Computed values

* 10H-zinc(II) sulfide, (11-20) surface, ZnS-terminated, with ZnS beneath, from the bulk band edges: HSE06 E_vac − E_VBM 6.8 eV; vs expt.: ZnS (phase not stated): surface ionisation energy 7.5 eV (photothreshold)
* Ge4TeO11 [P-1], (1-11) surface: r2SCAN E_vac − E_VBM 8.0 eV